{"compound": "triclinic C9H9NO2S", "space_group": "P-1", "method": "r²SCAN with spin–orbit coupling", "hole-band spin splitting [meV]": 0.00, "valence-band spin-splitting strength α_v [eV Å]": 0.00, "magnitude of the conduction-band spin splitting [meV]": 0.00, "linear spin-splitting coefficient of the conduction band [eV Å]": 0.00}
{"compound": "BaCdF4", "space_group": "Cmc21", "method": "HSE06 hybrid DFT", "calculated minimum direct energy gap [eV]": 6.30, "calculated SOC-corrected band gap [eV]": 5.94}